Computed values

ScTi₃C₄ in Pm3̄m | r²SCAN | volume of the conventional unit cell (Z = 1) 85.44 Å³
Na2PbI4 in Imma | BEEF-vdW | volume of the conventional unit cell (Z = 4) 1134 Å³ | volume per atom 40.49 Å³
Ca₃V₁₂O₂₉(BO₃) in P1 | HSE06 | volume of the conventional unit cell (48 atoms) 654.7 Å³
La₄Zn₂Al in R3̄m | r2SCAN+SOC | volume of the conventional unit cell (hexagonal axes) 607.9 Å³ | number of formula units Z 3